Calculated properties

DFT-r2SCAN gives Sr4Ir6O19 (I23) (remark: without LO-TO splitting) an ω_max(Γ) of 718 cm⁻¹.
DFT-PBEsol predicts that orthorhombic RbSr₂TaO₅ (Immm) (remark: without LO-TO splitting) has an ω_max(Γ) of 698 cm⁻¹.
PET-OMat-S (machine-learned potential) gives KNaMgTe2 (I-4m2) (remark: without LO-TO splitting) an ω_max(Γ) of 239 cm⁻¹.
DFT-PBEsol gives B33 NiTi (Cmcm) (-1.5% equibiaxial strain in (001)) (remark: without LO-TO splitting) an ω_max(Γ) of 261 cm⁻¹.
DFT-r2SCAN gives orthorhombic AlVO₄ (C222₁) (remark: has imaginary modes; without LO-TO splitting) an ω_max(Γ) of 1081 cm⁻¹.
DFT-r2SCAN gives tetragonal MnZn₂CoSe₄ (P4̄2m) (remark: without LO-TO splitting) an ω_max(Γ) of 255 cm⁻¹.
HSE12s predicts that cubic MnIrCoSn (F4̄3m) (remark: without LO-TO splitting) has an ω_max(Γ) of 217 cm⁻¹.
MACE-MPA-0 (machine-learned potential) predicts that tetragonal Rb₂In₂PbSn (P4mm) (shear strain of +1.8% between the [001] and [110] directions) (remark: without LO-TO splitting) has an ω_max(Γ) of 109 cm⁻¹.
DFT-PBEsol gives tetragonal Pt₅ZnSe (P4/mmm) (remark: without LO-TO splitting) an ω_max(Γ) of 196 cm⁻¹.
DFT-HSE06 gives rock-salt ScSe (Fm-3m) (-1% biaxial strain in the (001) plane) (remark: without LO-TO splitting) an ω_max(Γ) of 263 cm⁻¹.
optB88-vdW gives rhombohedral Bi2Te3 (R-3m) (remark: without LO-TO splitting) an ω_max(Γ) of 136 cm⁻¹. When Bi2Te3 (R-3m) is measured, the highest zone-centre phonon is 134 cm⁻¹ (single crystal, 298 K, A1g Raman mode, bulk, Raman spectroscopy).
Stillinger-Weber (force field) gives rhombohedral Cd₆ZnS₇ (R3m) (remark: without LO-TO splitting) an ω_max(Γ) of 440 cm⁻¹.